First-principles data

At the r2SCAN shifted to the HSE06 gap level, monoclinic La2P3N7 in C2/c shows a direct optical absorption onset E_onset at 1 μm⁻¹ of 4.26 eV, a calculated energy difference ΔE (absorption onset minus band gap) of 0.29 eV, a direct optical absorption onset E_onset at 10 μm⁻¹ of 4.79 eV, a coefficient of direct absorption for 589 nm light of 0.00 per μm and a theoretical maximum power conversion efficiency of a 0.5 μm thick solar cell from direct absorption of 0.0 %.

According to r²SCAN, quaternary Heusler SnCoRhMn has a cell volume per atom of 14.5 Å³ per atom.